Calculated properties

When GaCaN in #129 is calculated with r2SCAN + SOC (remark: The undoped crystal's own electrons and holes change the coefficient by 10 μV/K or more up to 10²¹ per cm³ at 300 K, up to 10²¹ at 600 K and up to 10²¹ at 900 K, and the second set's often at heavier doping and lower temperature too. Those values, of which some even have their sign reversed, hang on the overlap, and on giving electrons and holes the same relaxation time. r2SCAN can close a real gap. HSE06 gives these bands no gap), the intrinsic Seebeck coefficient along the a axis at 300 K is -6 μV/K, the intrinsic Seebeck coefficient along the a axis at 600 K is -12 μV/K, the intrinsic Seebeck coefficient along the a axis at 900 K is -18 μV/K, the intrinsic Seebeck coefficient along the c axis at 300 K is 3 μV/K, the intrinsic Seebeck coefficient along the c axis at 600 K is 5 μV/K and the intrinsic Seebeck coefficient along the c axis at 900 K is 4 μV/K.

When AlAg2F5 in #71 (at 300 K) is calculated with DFT-r2SCAN, the median speed of heat-carrying phonons along the highest-κ direction is 2.6 km s⁻¹ and the κ-weighted median phonon lifetime for transport along the most conductive direction is 0.56 ps.

When InCr3Te3 in P63/m is calculated with DFT-r2SCAN, the energy offset ΔE to the next same-spin valence band is 0.03 eV.

We ran r2SCAN+U shifted to the HSE06 gap on U3MnK2O11 in #167 and found that its photon energy at which the direct absorption coefficient reaches 1 μm⁻¹ is 3.11 eV, its calculated absorption onset energy minus bandgap is 0.02 eV, its photon energy at which the direct absorption coefficient reaches 10 μm⁻¹ is 3.72 eV, its α_dir(589 nm) is 0.00 per μm and its ideal solar conversion efficiency of a 0.5 micron thick PV cell without phonon-assisted absorption is 3.3 %.

We ran r2SCAN+rVV10 on half-Heusler RuTaSb and found that its rigidity modulus is 79 GPa and its tensile modulus is 209.5 GPa.

When a neutral H interstitial defect in K2GeCl6 in #87 (36-atom cell, from the pure elements) is calculated with PET-OMat-S (machine-learned potential), the ΔEf is 0.2 eV.

When electron transport in Ag3GeF7 in #8 is calculated with HSE06 + SOC, the S (600 K, doping 1e+18 cm⁻³) is -512 μV/K, the S (600 K, doping 1e+19 cm⁻³) is -316 μV/K and the S (600 K, doping 1e+20 cm⁻³) is -138 μV/K.

We ran DFT-r2SCAN on interstitial O adjacent to Ga at the Al position in α-aluminum(III) oxide and found that its (1+/0) thermodynamic transition level above the valence band edge is 0.65 eV and its (0/2-) thermodynamic transition level above the valence band edge is 3.34 eV.

When MnCaSi2O6 in #148 is calculated with DFT-r2SCAN (remark: without LO-TO splitting), the highest-frequency Γ mode without LO–TO splitting is 1084 cm^-1.

When BiAcOS2 in #129 is calculated with DFT-r2SCAN, the DOS effective mass md* of the conduction band is 1.3 m₀, the effective density of states for electrons at T = 300 K is 3.6e+19 cm⁻³, the energy separation to the next conduction band is 0.00 eV, the effective mass of holes is 1.0 m₀, the density of states effective mass of holes is 4.2 m₀ and the hole effective density of states (Nv) at 300 K is 2.2e+20 cm⁻³.

When Mo5O12F3 in #1 is calculated with r2SCAN+U, the CBM effective mass is 0.57 m₀.

We ran r2SCAN with HSE06 band edges on P at the Si position in BeAg2SiS4 in #82 (in the growth that favours it most) (remark: further charges may be stable) and found that its defect formation energy E^f for a mid-gap Fermi level is 1.22 eV.